DFT (r2SCAN) gives Ra2HfSnO6 (Fm-3m) a unit cell volume (40 atoms) of 591.2 Å³.
SevenNet-l3i5 (machine-learned potential) predicts that ordered Zr0.5Ti0.5S2 (No. 115) has a unit cell volume of 121.6 Å³ and a number of atoms in the cell of 6.
SevenNet-l3i5 (machine-learned potential) gives RbKO (No. 129) a unit cell volume (Z = 2) of 154.3 Å³.
r2SCAN+rVV10 gives wurtzite gallium monoarsenide (No. 186) a unit cell volume of 90.00 Å³, a number of atoms in the cell of 4 and a volume per atom of 22.50 Å³.
DFT (PBEsol) gives Ti2MgSrN4 (No. 99) a unit cell volume of 106.2 Å³ and a number of atoms in the cell of 8.
DFT (r2SCAN) gives Hf2Ni2Sn (P42/mnm) a unit cell volume (20 atoms) of 332.2 Å³.
PBE0-1/3 gives In2Cu2Se3S (No. 5) a unit cell volume of 381.4 Å³ and a number of formula units Z of 2.
DFT (r2SCAN) gives TlSc3O6 (Ia-3) a unit cell volume (Z = 8) of 1010 Å³.
r2SCAN+rVV10 gives PdSb7Te16F48 (No. 1) a unit cell volume (72 atoms) of 1284 Å³.
DFT (PBEsol) gives Y3RuSn3Ge2 (P-62m) a unit cell volume (Z = 1) of 196.0 Å³.
r2SCAN+rVV10 predicts that Ca4Bi2O (I4/mmm) has a unit cell volume (Z = 2) of 365.3 Å³.
r2SCAN+rVV10 gives Al2AgSc3 (No. 123) a unit cell volume (Z = 1) of 116.3 Å³ and a volume per atom of 19.39 Å³.
DFT (r2SCAN) predicts that Sc6P2TeSe3 (No. 12) has a unit cell volume (24 atoms) of 498.5 Å³.
r2SCAN+rVV10 gives CuKSe (No. 62) a unit cell volume of 315.2 Å³ and a number of atoms in the cell of 12.
vdW-DF-cx gives α-N (Pa-3) a unit cell volume of 167.9 Å³ and a number of atoms in the cell of 8.
r2SCAN+U predicts that NiHgF6 (No. 148) has a unit cell volume (hexagonal axes, 24 atoms) of 301.9 Å³.